First-principles data

- monoclinic AgKP₂O₆ in P2₁/c, T = 300 K: r2SCAN meta-GGA median group velocity of heat-carrying phonons 1.7 km s⁻¹, τ_median of heat-conducting phonons 2.6 ps
- orthorhombic ZrMgBa₂S₅ in Cmc2₁, T = 300 K: r2SCAN+rVV10 median vg (heat carriers, highest-κ direction) 1.6 km s⁻¹, median lifetime of the phonons responsible for heat conduction along the easiest heat-flow direction 6.1 ps
- orthorhombic Tm₂SrO₄ in Pnma, T = 600 K: r2SCAN meta-GGA median vg (heat carriers, highest-κ direction) 2.0 km s⁻¹, median lifetime of the phonons responsible for heat conduction along the easiest heat-flow direction 3.0 ps
- rhombohedral Mn₃ZnO₇ in R3̄, T = 300 K: r2SCAN+U median speed of heat-carrying phonons along the lowest-κ direction 3.0 km s⁻¹, median phonon lifetime (heat-carrying modes, minimum-κ direction) 77 ps
- trigonal PtKIO₆ in P312, T = 600 K: r2SCAN meta-GGA median speed of heat-carrying phonons along the lowest-κ direction 1.3 km s⁻¹, median phonon lifetime (heat-carrying modes, minimum-κ direction) 6.6 ps